First-principles data

Crystal & Space group & Functional & Result \\
\hline
triclinic Mo$_{4}$Ta$_{2}$C$_{5}$ & P1 & PET-MAD-S 1.6 (machine-learned potential) & cell volume (Z = 1) 127.5 Å³; volume per atom 11.59 Å³ \\
zinc-blende SnGe & - & PBE & cell volume 240.2 Å³; number of formula units Z 4; volume per atom 30.03 Å³ \\
orthorhombic CdCa$_{3}$O$_{4}$ & Pmmn & r2SCAN & cell volume 256.8 Å³; number of atoms in the cell 16; volume per atom 16.05 Å³ \\
orthorhombic NpLi$_{3}$Se$_{4}$ & Fmmm & r2SCAN & cell volume 1387 Å³; number of atoms in the cell 64 \\